Calculated properties

We ran r2SCAN+rVV10 on C₈H₁₈I₄Si₂ in P1̄ and found that its electron occupation of the 3p subshell per silicon atom is 2.3, its electron occupation of the 2p subshell per carbon atom is 3.3, its electron occupation of the 1s subshell per hydrogen atom is 0.7, its band center ε_1s − E_VBM of occupied H states is -4.30 eV, its electron occupation of the 5p subshell per iodine atom is 5.2 and its band center ε_5p − E_VBM of occupied I states is -1.49 eV.
We ran r2SCAN+rVV10 on K8Sb2Se in Immm and found that its electron occupation of the 4p subshell per selenium atom is 5.4 and its band center ε_4p − E_VBM of occupied Se states is -2.00 eV.
We ran DFT-r2SCAN on ZnPd₂La in R3̄m and found that its electron occupation of the 3d subshell per zinc atom is 10 and its centroid of the occupied Zn 3d PDOS (EF = 0) is -7.28 eV.
We ran DFT-r2SCAN on orthorhombic CrAg₂O₄ and found that its electron occupation of the 4d subshell per silver atom is 9.8, its band center ε_4d − E_VBM of occupied Ag states is -2.02 eV, its electron occupation of the 3d subshell per chromium atom is 4.0, its band center ε_3d − E_VBM of occupied Cr states is -4.86 eV, its electron occupation of the 2p subshell per oxygen atom is 4.8 and its band center ε_2p − E_VBM of occupied O states is -3.85 eV.
We ran DFT-r2SCAN on KVO₉S₂ in P2₁2₁2₁ and found that its electron occupation of the 3p subshell per potassium atom is 6.0, its band center ε_3p − E_VBM of occupied K states is -10.57 eV, its electron occupation of the 3d subshell per vanadium atom is 2.9, its band center ε_3d − E_VBM of occupied V states is -3.63 eV, its electron occupation of the 3p subshell per sulfur atom is 1.2 and its band center ε_3p − E_VBM of occupied S states is -5.98 eV.
We ran DFT-r2SCAN on Pd₃TiSr₂As₄ in P4̄m2 and found that its electron occupation of the 4p subshell per arsenic atom is 3.9 and its centroid of the occupied As 4p PDOS (EF = 0) is -3.64 eV.
We ran DFT-r2SCAN on TlH₂F₈As in C2/m and found that its electron occupation of the 4p subshell per arsenic atom is 0.9, its band center ε_4p − E_VBM of occupied As states is -5.61 eV, its electron occupation of the 1s subshell per hydrogen atom is 0.3, its band center ε_1s − E_VBM of occupied H states is -6.08 eV, its electron occupation of the 2p subshell per fluorine atom is 5.5 and its band center ε_2p − E_VBM of occupied F states is -2.89 eV.
When BiRhY₂ in P2₁/m is calculated with r2SCAN+rVV10, the electron occupation of the 4d subshell per yttrium atom is 1.9, the centroid of the occupied Y 4d PDOS (EF = 0) is -2.14 eV, the electron occupation of the 4d subshell per rhodium atom is 8.5, the centroid of the occupied Rh 4d PDOS (EF = 0) is -2.24 eV, the electron occupation of the 6s subshell per bismuth atom is 1.6 and the centroid of the occupied Bi 6s PDOS (EF = 0) is -11.33 eV.